DFT results

crystal	space group	theory	remark	energy of mixing ΔE_mix (reference states: VIr3 and NbIr3, both in space group P63/mmc) [meV atom⁻¹]
NbVIr6	P-6m2	LDA	doubtful: it includes the strain energy of another functional's geometry	21.08